Computed values

We ran r2SCAN meta-GGA on LaRhPdSn intermetallic (P-6m2) and found that its Pd 4d electron count per atom (filled states) is 9.3, its E_F-referenced center of mass of the occupied Pd 4d partial DOS is -3.30 eV, its Sn 5s electron count per atom (filled states) is 1.3, its E_F-referenced center of mass of the occupied Sn 5s partial DOS is -8.04 eV, its Sn 5p electron count per atom (filled states) is 2.7 and its E_F-referenced center of mass of the occupied Sn 5p partial DOS is -3.11 eV. When Rb3CrCl7 (rubidium chromium chloride) (P4/mbm) is calculated with r2SCAN+U+rVV10, the Rb 4p electron count per atom (filled states) is 6.0, the E_F-referenced center of mass of the occupied Rb 4p partial DOS is -8.59 eV, the Cr 3d electron count per atom (filled states) is 4.5, the E_F-referenced center of mass of the occupied Cr 3d partial DOS is -2.37 eV, the Cl 3p electron count per atom (filled states) is 5.5 and the E_F-referenced center of mass of the occupied Cl 3p partial DOS is -1.43 eV.